Computed values

Compound; Symmetry; Functional; Result
CdCo2Fe; P4/mmm; GGA-PBEsol; orbital part of the moment on the most strongly magnetic element 0.064 μ_B
CaFeIrGe2; I-4m2; LDA; "orbital part of the moment on the most strongly magnetic element -0.002 μ_B; VRH Poisson's ratio 0.298; speed of sound (longitudinal, polycrystalline) 4.862 km s⁻¹; isotropic aggregate V_S 2.608 km s⁻¹; θ_D^el 341.2 K"
NiPt2Fe; Pmmm; rVV10; orbital part of the moment on the most strongly magnetic element 0.077 μ_B